orthorhombic InY3Se6 (Cmc21) was studied in strained cells' levels (r2SCAN, without spin-orbit coupling), where its deformation potential E_def of the valence band equals 2.6 eV.
Within r2SCAN, hexagonal AlNi2Sc (P63/mmc) is found to have an average Bader charge of Sc of 1.49 e, an average Bader charge of Ni of -1.34 e and an average Bader charge of Al of 1.18 e.
tetragonal ScBa2O3F (I4mm) was studied in r2SCAN, where its Raman shift of the strongest line equals 158 cm^-1, its percentage contribution of the strongest mode to the total integrated Raman intensity equals 31, its scattering efficiency of the most intense Raman band equals 62 ×10⁻⁹ per cm per sr, its summed Raman efficiency ΣS_i (all peaks) equals 200 ×10⁻⁹ per cm per sr and its mean ε_∞ equals 3.67.
In4S4TeSe (C2/m) was studied in PET-MAD-S 1.6 (machine-learned potential), where its mean atomic volume equals 25.9 A^3/atom.
Interstitial Ag in SnGeTe2 (Pm) was studied in r2SCAN+rVV10, against HSE06's band edges, where its donor transition level below the conduction band minimum equals 0.08 eV, its E_A − E_V equals 0.17 eV and its deepest defect transition level, from the nearer of the VBM and CBM equals 0.08 eV.
Within PBEsol+DMFT, a Sn substitutional on Hf in cubic HfTi3CN3 (Pm-3m) (1 in every 4 substituted) is found to have a highest long-lived on-site d-electron moment in the paramagnetic (PM) phase of 0.118 Bohr magnetons and a largest equal-time local magnetic moment of any d shell of 1.462 Bohr magnetons.
Within r2SCAN, K substituting for Sr in SrSi2 (R-3m) (1 in 8) (remark: doubtful: it includes the strain energy of another functional's geometry) is found to have a substitution energy of 1.37 eV.
tetragonal CaRbCsH4 (I4mm) (applied [100]–[001] shear of +3%) was studied in PBE0, where its computed energy band gap equals 4.90 eV.